compound, space group, functional, result
La6SnP2Se3, C2/m, r2SCAN+rVV10, La 5d partial density of states at the Fermi level per eV per La atom 0.50; La 4f partial density of states at the Fermi level per eV per La atom 0.081; Sn 5s partial density of states at the Fermi level per eV per Sn atom 0.002; Sn 5p partial density of states at the Fermi level per eV per Sn atom 0.28; P 3p partial density of states at the Fermi level per eV per P atom 0.054; Se 4p partial density of states at the Fermi level per eV per Se atom 0.059
Ag3K2Br8, "C2/m, #12", r2SCAN+rVV10, Ag 4d partial density of states at the Fermi level per eV per Ag atom 0.55; Br 4p partial density of states at the Fermi level per eV per Br atom 0.56
Hf4SrS8, "C2/m, #12", r2SCAN+rVV10, Sr 4d partial density of states at the Fermi level per eV per Sr atom 0.13; Hf 5d partial density of states at the Fermi level per eV per Hf atom 0.78; S 3p partial density of states at the Fermi level per eV per S atom 0.093
Sn3BiSe6, "P2_1/m, #11", r2SCAN+rVV10, Bi 6s partial density of states at the Fermi level per eV per Bi atom 0.027; Bi 6p partial density of states at the Fermi level per eV per Bi atom 0.071; Sn 5s partial density of states at the Fermi level per eV per Sn atom 0.20; Sn 5p partial density of states at the Fermi level per eV per Sn atom 0.063; Se 4p partial density of states at the Fermi level per eV per Se atom 0.21
W2NbTa3, "P4/mmm, #123", r2SCAN, Ta 5d partial density of states at the Fermi level per eV per Ta atom 0.73; Nb 4d partial density of states at the Fermi level per eV per Nb atom 1.10; W 5d partial density of states at the Fermi level per eV per W atom 0.80
Ti3B4, "Immm, #71", r2SCAN, Ti 3d partial density of states at the Fermi level per eV per Ti atom 0.59; B 2p partial density of states at the Fermi level per eV per B atom 0.061
FeLa15Ge9, "P6_3mc, #186", r2SCAN, La 5d partial density of states at the Fermi level per eV per La atom 0.84; La 4f partial density of states at the Fermi level per eV per La atom 0.065; Fe 3d partial density of states at the Fermi level per eV per Fe atom 0.26; Ge 4s partial density of states at the Fermi level per eV per Ge atom 0.010; Ge 4p partial density of states at the Fermi level per eV per Ge atom 0.15
Zn2Pt2CaBa, "P-3m1, #164", r2SCAN, Ba 5d partial density of states at the Fermi level per eV per Ba atom 0.39; Ca 3d partial density of states at the Fermi level per eV per Ca atom 0.25; Pt 5d partial density of states at the Fermi level per eV per Pt atom 0.14; Zn 3d partial density of states at the Fermi level per eV per Zn atom 0.006
V4CH3, R-3m, r2SCAN, V 3d partial density of states at the Fermi level per eV per V atom 1.04; C 2p partial density of states at the Fermi level per eV per C atom 0.067; H 1s partial density of states at the Fermi level per eV per H atom 0.004
Ti10BaS16, "P-1, #2", r2SCAN, Ba 5d partial density of states at the Fermi level per eV per Ba atom 0.056; Ti 3d partial density of states at the Fermi level per eV per Ti atom 0.86; S 3p partial density of states at the Fermi level per eV per S atom 0.065
Cu2YLaAs4, "P4mm, #99", r2SCAN, La 5d partial density of states at the Fermi level per eV per La atom 0.15; La 4f partial density of states at the Fermi level per eV per La atom 0.057; Y 4d partial density of states at the Fermi level per eV per Y atom 0.14; Cu 3d partial density of states at the Fermi level per eV per Cu atom 0.11; As 4s partial density of states at the Fermi level per eV per As atom 0.021; As 4p partial density of states at the Fermi level per eV per As atom 0.25
Ca2Sr4Ba3, "C2/m, #12", r2SCAN, Ba 5d partial density of states at the Fermi level per eV per Ba atom 0.91; Sr 4d partial density of states at the Fermi level per eV per Sr atom 0.65; Ca 3d partial density of states at the Fermi level per eV per Ca atom 0.39
Ir2ZrSi2, "I4/mmm, #139", r2SCAN, Zr 4d partial density of states at the Fermi level per eV per Zr atom 0.69; Ir 5d partial density of states at the Fermi level per eV per Ir atom 0.24; Si 3p partial density of states at the Fermi level per eV per Si atom 0.10
Y2AuTe, Cmcm, r2SCAN+rVV10, Y 4d partial density of states at the Fermi level per eV per Y atom 0.67; Au 5d partial density of states at the Fermi level per eV per Au atom 0.057; Te 5s partial density of states at the Fermi level per eV per Te atom 0.007; Te 5p partial density of states at the Fermi level per eV per Te atom 0.073
Ga2IrCo, "Fm-3m, #225", r2SCAN, Co 3d partial density of states at the Fermi level per eV per Co atom 0.34; Ir 5d partial density of states at the Fermi level per eV per Ir atom 0.27; Ga 4s partial density of states at the Fermi level per eV per Ga atom 0.024; Ga 4p partial density of states at the Fermi level per eV per Ga atom 0.12
CrHf2B6, "P6/mmm, #191", r2SCAN, Hf 5d partial density of states at the Fermi level per eV per Hf atom 0.18; Cr 3d partial density of states at the Fermi level per eV per Cr atom 0.52; B 2p partial density of states at the Fermi level per eV per B atom 0.043
Ba3Cu6Ga5, Immm, r2SCAN, Ba 5d partial density of states at the Fermi level per eV per Ba atom 0.63; Cu 3d partial density of states at the Fermi level per eV per Cu atom 0.14; Ga 4s partial density of states at the Fermi level per eV per Ga atom 0.044; Ga 4p partial density of states at the Fermi level per eV per Ga atom 0.79
CaLaPt, Amm2, r2SCAN, Ca 3d partial density of states at the Fermi level per eV per Ca atom 0.51; La 5d partial density of states at the Fermi level per eV per La atom 0.97; La 4f partial density of states at the Fermi level per eV per La atom 0.12; Pt 5d partial density of states at the Fermi level per eV per Pt atom 0.10
La3Pd2In3, C2/m, r2SCAN, La 5d partial density of states at the Fermi level per eV per La atom 0.83; La 4f partial density of states at the Fermi level per eV per La atom 0.076; Pd 4d partial density of states at the Fermi level per eV per Pd atom 0.16; In 5s partial density of states at the Fermi level per eV per In atom 0.036; In 5p partial density of states at the Fermi level per eV per In atom 0.37
AgCuBa2N, "P2_1/m, #11", r2SCAN+rVV10, Ba 5d partial density of states at the Fermi level per eV per Ba atom 0.31; Cu 3d partial density of states at the Fermi level per eV per Cu atom 0.078; Ag 4d partial density of states at the Fermi level per eV per Ag atom 0.017; N 2p partial density of states at the Fermi level per eV per N atom 0.15
CoY5Te2, "Pnma, #62", r2SCAN+rVV10, Y 4d partial density of states at the Fermi level per eV per Y atom 0.72; Co 3d partial density of states at the Fermi level per eV per Co atom 0.33; Te 5s partial density of states at the Fermi level per eV per Te atom 0.011; Te 5p partial density of states at the Fermi level per eV per Te atom 0.064
SnNi2Te, "P-6m2, #187", r2SCAN, Ni 3d partial density of states at the Fermi level per eV per Ni atom 0.47; Sn 5s partial density of states at the Fermi level per eV per Sn atom 0.10; Sn 5p partial density of states at the Fermi level per eV per Sn atom 0.20; Te 5s partial density of states at the Fermi level per eV per Te atom 0.023; Te 5p partial density of states at the Fermi level per eV per Te atom 0.40
Ir3Cr, "Pmmn, #59", r2SCAN, Cr 3d partial density of states at the Fermi level per eV per Cr atom 1.02; Ir 5d partial density of states at the Fermi level per eV per Ir atom 0.77
rock-salt gallium telluride, "Fm-3m, #225", r2SCAN, Ga 4s partial density of states at the Fermi level per eV per Ga atom 0.24; Ga 4p partial density of states at the Fermi level per eV per Ga atom 0.16; Te 5s partial density of states at the Fermi level per eV per Te atom 0.017; Te 5p partial density of states at the Fermi level per eV per Te atom 0.31